amorphous Ge27Sb11As9Se53
functional: HSE
remark: a learned potential made the glass
calculated gap without tail states: 1.928 eV